{"formula": "Ti2MnCo", "sg": "P4/mmm", "xc": "r²SCAN", "volume magnetization μ_0M [T]": 0.072, "spin polarization P at the Fermi energy [%]": 12}
{"formula": "rhombohedral MgCN2(01-12)/monoclinic HgCdO2(100)", "xc": "r2SCAN+rVV10", "work of separation [J/m²]": 0.75, "minimum interfacial distance [Å]": 2.08, "interfacial dipole [eV]": 0.08}
{"formula": "chalcopyrite AGSe", "case": "inner-shell 3d electrons of Se atoms, reference: 2H-NbSe2, in space group 194", "xc": "r²SCAN", "core-level-to-VBM binding energy difference [eV]": 53.83, "XPS binding energy shift [eV]": 0.73, "initial-state contribution to the core-level shift [eV]": 0.15, "final-state screening contribution to the chemical shift [eV]": 0.58}
{"formula": "Hf2Ru6B", "sg": "Fm-3m, #225", "xc": "r²SCAN", "remark": "metallic, and in good metals electrons carry most of the heat", "electron thermal conductivity k_e at room temperature (WF law) [W m⁻¹ K⁻¹]": 17, "B/G": 2.41, "compressional wave velocity [km/s]": 5.64, "shear-wave speed c_s [km/s]": 2.91, "v_m [km/s]": 3.26, "Debye temperature [K]": 401, "minimum phonon thermal conductivity [W m⁻¹ K⁻¹]": 1.1}
{"formula": "BaC2O4·2H2O", "sg": "P21/c, #14", "xc": "r2SCAN+rVV10 shifted to the HSE06 gap", "energy at which direct absorption first reaches 1 per micrometre [eV]": 5.41, "computed E_onset − E_g [eV]": 0.32, "energy at which direct absorption first reaches 10 per micrometre [eV]": 6.20, "linear absorption coefficient (direct transitions, 589 nm) [per μm]": 0.00, "photovoltaic efficiency limit of a 0.5 μm film from direct optical transitions [%]": 0.0}
{"formula": "K2BiScTe4", "sg": "P2/m, #10", "xc": "r2SCAN+rVV10", "remark": "without LO-TO splitting", "maximum zone-center phonon frequency (no LO-TO splitting) [cm-1]": 207}
{"formula": "Tl2Ac2US6", "sg": "C2/m, #12", "xc": "r2SCAN+rVV10 shifted to the HSE06 gap", "computed E_onset − E_g [eV]": 0.14, "energy at which direct absorption first reaches 10 per micrometre [eV]": 4.34, "linear absorption coefficient (direct transitions, 589 nm) [per μm]": 0.00, "photovoltaic efficiency limit of a 0.5 μm film from direct optical transitions [%]": 3.9}
{"formula": "ordered Mg0.4Zn0.6Se", "sg": "R3m, #160", "case": "cell parameters taken from Mg2Zn3S5", "xc": "r²SCAN", "remark": "without LO-TO splitting", "maximum zone-center phonon frequency (no LO-TO splitting) [cm-1]": 398}